Computed values

Calculations on CaTiSn(PO4)3 [R3c, no. 161] with r2SCAN+U shifted to the HSE06 gap yield a long-wavelength limit of the optical refractive index n∞ of 1.66, an ε∞ of 2.77, a refractive index at a wavelength of 589 nm of 1.68, a long-wavelength birefringence of 0.032, an optical birefringence at 589 nm of 0.033 and a direct absorption edge (α = 1 μm⁻¹) of 2.95 eV.
With r2SCAN shifted to the HSE06 gap, we obtain for SrCuCr2O8 [P-1, no. 2] a long-wavelength limit of the optical refractive index n∞ of 2.15, an ε∞ of 4.60, a refractive index at a wavelength of 589 nm of 2.22, a long-wavelength birefringence of 0.110, an optical birefringence at 589 nm of 0.129 and a νd of 20.
With r2SCAN+rVV10 shifted to the HSE06 gap, we obtain for MgZnSe2 [I-42d, no. 122] a long-wavelength limit of the optical refractive index n∞ of 2.27, an ε∞ of 5.14, a refractive index at a wavelength of 589 nm of 2.38, a long-wavelength birefringence of 0.007, an optical birefringence at 589 nm of 0.009 and a νd of 15.
With r2SCAN shifted to the HSE06 gap, we obtain for Na4SmDy3S8 [R-3m, no. 166] a long-wavelength limit of the optical refractive index n∞ of 2.22, an ε∞ of 4.95, a refractive index at a wavelength of 589 nm of 2.33, a long-wavelength birefringence of 0.118, an optical birefringence at 589 nm of 0.147 and a νd of 15.
Calculations on Rb3Ag(PO4)2 [P-1, no. 2] with r2SCAN shifted to the HSE06 gap yield a long-wavelength limit of the optical refractive index n∞ of 1.89, an ε∞ of 3.58, a refractive index at a wavelength of 589 nm of 2.37, a long-wavelength birefringence of 0.590, an optical birefringence at 589 nm of 1.393 and a direct absorption edge (α = 1 μm⁻¹) of 2.26 eV.
Calculations on Ra2GdPaO6 [Fm-3m] with r2SCAN shifted to the HSE06 gap yield a long-wavelength limit of the optical refractive index n∞ of 1.94, an ε∞ of 3.78, a refractive index at a wavelength of 589 nm of 1.97, a νd of 48, a direct absorption edge (α = 1 μm⁻¹) of 6.07 eV and a calculated E_onset − Eg of 0.72 eV.
With r2SCAN+rVV10 shifted to the HSE06 gap, we obtain for CsDyZnTe3 [Cmcm] a long-wavelength limit of the optical refractive index n∞ of 2.53, an ε∞ of 6.42, a refractive index at a wavelength of 589 nm of 2.82, a long-wavelength birefringence of 0.170, an optical birefringence at 589 nm of 0.334 and a direct absorption edge (α = 1 μm⁻¹) of 2.23 eV.
Calculations on Tl4I3F [Immm, no. 71] with r2SCAN+rVV10 shifted to the HSE06 gap yield a long-wavelength limit of the optical refractive index n∞ of 2.32, an ε∞ of 5.40, a refractive index at a wavelength of 589 nm of 2.52, a long-wavelength birefringence of 0.042, an optical birefringence at 589 nm of 0.053 and a direct absorption edge (α = 1 μm⁻¹) of 2.43 eV.
Calculations on Li4GaAl3O8 [R-3m] with r2SCAN shifted to the HSE06 gap yield a long-wavelength limit of the optical refractive index n∞ of 1.71, an ε∞ of 2.91, a refractive index at a wavelength of 589 nm of 1.72, a long-wavelength birefringence of 0.033, an optical birefringence at 589 nm of 0.034 and a νd of 79.
Calculations on LiGd2OsO6 [P2_1/c, no. 14] with r2SCAN shifted to the HSE06 gap yield a long-wavelength limit of the optical refractive index n∞ of 2.23, an ε∞ of 4.99, a refractive index at a wavelength of 589 nm of 2.35, a long-wavelength birefringence of 0.091, an optical birefringence at 589 nm of 0.139 and a direct absorption edge (α = 1 μm⁻¹) of 2.67 eV.
Calculations on C6H4CdN2O4S3 [P2_12_12_1, no. 19] with r2SCAN+rVV10 shifted to the HSE06 gap yield a long-wavelength limit of the optical refractive index n∞ of 1.89, an ε∞ of 3.57, a refractive index at a wavelength of 589 nm of 1.94, a long-wavelength birefringence of 0.169, an optical birefringence at 589 nm of 0.197 and a νd of 23.
With r2SCAN shifted to the HSE06 gap, we obtain for K4TlPu3O12 [Fmmm, no. 69] a long-wavelength limit of the optical refractive index n∞ of 2.34, an ε∞ of 5.47, a refractive index at a wavelength of 589 nm of 2.50, a long-wavelength birefringence of 0.070, an optical birefringence at 589 nm of 0.491 and a direct absorption edge (α = 1 μm⁻¹) of 1.66 eV.